First-principles data

* Nb3Te4 (space group P63/m), (10-10) surface, slab: large: RPBE E_ads(N) from RPBE -1.67 eV